Formula & Symmetry & Method & Remark & Result & lab value \\
\hline
InCr3S5 & C2/m, #12 & r2SCAN & - & calculated hydrostatic deformation potential of the lowest direct gap (dE/d ln V) 1.26 eV; d(log moment)/d(log volume) 0.29; B 51.4 GPa & - \\
BeCdSn2As4 & I-42m, #121 & r²SCAN+rVV10 & - & calculated hydrostatic deformation potential of the lowest direct gap (dE/d ln V) -3.85 eV; B 64.5 GPa & - \\
AuAsTe2 & P2 & r²SCAN+rVV10 & - & calculated hydrostatic deformation potential of the lowest direct gap (dE/d ln V) -0.32 eV; B 24.7 GPa & - \\
Ni3Se4O10Cl2 & C2/m, #12 & r²SCAN+U & - & calculated hydrostatic deformation potential of the lowest direct gap (dE/d ln V) -2.51 eV; d(log moment)/d(log volume) 0.01; B 45.9 GPa & - \\
AgGa2O2(AsO4) & C2/c, #15 & r2SCAN & - & calculated hydrostatic deformation potential of the lowest direct gap (dE/d ln V) 0.93 eV; B 88.4 GPa & - \\
monobasic lead sulfate & C2/m, #12 & r2SCAN & - & calculated hydrostatic deformation potential of the lowest direct gap (dE/d ln V) -0.19 eV; B 43.9 GPa & - \\
SrWN3 & C2/m, #12 & r2SCAN & - & calculated hydrostatic deformation potential of the lowest direct gap (dE/d ln V) -1.43 eV; B 95.0 GPa & - \\
ZnFeO3 & P-1, #2 & r²SCAN+U & - & calculated hydrostatic deformation potential of the lowest direct gap (dE/d ln V) 1.24 eV; d(log moment)/d(log volume) 0.26; B 164 GPa & - \\
Sr2HoCu2GaO7 & Ima2, #46 & r2SCAN & 4f levels left out; 4f moments left out & calculated hydrostatic deformation potential of the lowest direct gap (dE/d ln V) -0.32 eV; d(log moment)/d(log volume) 0.28; B 122 GPa & - \\
wurtzite gallium phosphide & P63mc, #186 & r2SCAN & - & calculated hydrostatic deformation potential of the lowest direct gap (dE/d ln V) -3.04 eV; B 87.4 GPa & GaP (zincblende, F-43m): bulk modulus = 88.7 GPa \\
Ge2SiAs3 & C2/m, #12 & r²SCAN+rVV10 & - & calculated hydrostatic deformation potential of the lowest direct gap (dE/d ln V) 4.24 eV; B 22.7 GPa & - \\